Simulation summary

| crystal | symmetry | system | functional | remark | result |
|---|---|---|---|---|---|
| Sn in place of Si at the interface of NiSi2(111) on Si(111), type A | - | 1.95×10¹⁴ per cm² | DFT-HSE06 | an idealized interface; the same calculation in r2SCAN failed its lab check | energy difference ΔE for Si-site substitution in bulk-like Si, measured from the main interface site 0.22 eV; substitutional impurity energy in the third atomic plane of silicon, referenced to the principal interface site 0.20 eV; impurity energy on the Si sublattice in the first atomic plane of NiSi2, referenced to the principal interfacial site 0.00 eV; energy for Si-site substitution in the NiSi2 interior with respect to the main interfacial site 0.68 eV |
| Mg2Pd6B | Fm-3m | - | DFT-r2SCAN | - | R(450 nm) 60 %; R(550 nm) 63 %; R(633 nm) 63 %; R(650 nm) 63 % |